Simulation summary

Crystal  Symmetry  System  Functional  Result
(NH₄)₃Zr₂(SO₄)F₉·2H₂O  C2/m  -  r2SCAN+rVV10 shifted to the HSE06 gap  refractive index at long wavelengths 1.55; electronic permittivity 2.39; refractive index at 589 nm 1.56; birefringence at long wavelengths 0.024; birefringence at 589 nm 0.025; Abbe number 80
C₃₆H₁₆N₄O₂  P1̄  -  r2SCAN+rVV10  electrons per atom (filled shells, N 2p) 3.3; band centre from the valence band top (filled shells, N 2p) -5.06 eV
ZrTiMo₂Si₄  Pmm2  neutral interstitial O (Oᵢ), 32-atom cell  PBEsol  density of states within about 0.4 eV of the Fermi level 0.608 states/eV per atom
C₁₄H₁₇NO₂S₃  P1̄  -  r2SCAN+rVV10  energy of formation -0.1 eV/atom